First-principles data

formula	space group	theory	result
Mg3RhPd2	P4/mmm	DFT-r2SCAN	Rh-site V_zz 2.37 ×10²¹ V/m²; EFG asymmetry parameter η at the Rh site 0.00; Pd-site V_zz -2.73 ×10²¹ V/m²; EFG asymmetry parameter η at the Pd site 0.00; Pd quadrupolar coupling magnitude 43.5 MHz; highest Pd NQR frequency 13.1 MHz
C11H13NO2	C2	r2SCAN+rVV10	N-site V_zz -8.65 ×10²¹ V/m²; EFG asymmetry parameter η at the N site 0.28; N quadrupolar coupling magnitude 4.28 MHz; highest N NQR frequency 3.51 MHz
CaSeBr	C2/m	r2SCAN+rVV10	Br-site V_zz -3.27 ×10²¹ V/m²; EFG asymmetry parameter η at the Br site 0.35; Br quadrupolar coupling magnitude 24.4 MHz; highest Br NQR frequency 12.4 MHz
Nb2Mn3Pd	Ama2	DFT-r2SCAN	Nb-site V_zz -1.99 ×10²¹ V/m²; EFG asymmetry parameter η at the Nb site 0.49; Nb quadrupolar coupling magnitude 15.4 MHz; highest Nb NQR frequency 2.51 MHz; Pd-site V_zz 2.61 ×10²¹ V/m²; EFG asymmetry parameter η at the Pd site 0.01
Ni5ZnTe	P4/mmm	DFT-r2SCAN	Zn-site V_zz -0.95 ×10²¹ V/m²; EFG asymmetry parameter η at the Zn site 0.00; Zn quadrupolar coupling magnitude 2.80 MHz; highest Zn NQR frequency 0.841 MHz; Te-site V_zz 2.22 ×10²¹ V/m²; EFG asymmetry parameter η at the Te site 0.00
Ca2Tl2N	P-3m1	DFT-r2SCAN	N-site V_zz 1.48 ×10²¹ V/m²; EFG asymmetry parameter η at the N site 0.00; N quadrupolar coupling magnitude 0.732 MHz; highest N NQR frequency 0.549 MHz
Pd4AgS	C2/c	DFT-r2SCAN	Ag-site V_zz 2.08 ×10²¹ V/m²; EFG asymmetry parameter η at the Ag site 0.38; S-site V_zz 2.10 ×10²¹ V/m²; EFG asymmetry parameter η at the S site 0.45; S quadrupolar coupling magnitude 3.52 MHz; highest S NQR frequency 1.82 MHz
ZrCuAu	I4mm	DFT-r2SCAN	Zr-site V_zz 1.67 ×10²¹ V/m²; EFG asymmetry parameter η at the Zr site 0.00; Zr quadrupolar coupling magnitude 7.12 MHz; highest Zr NQR frequency 2.13 MHz; Cu-site V_zz 1.37 ×10²¹ V/m²; EFG asymmetry parameter η at the Cu site 0.00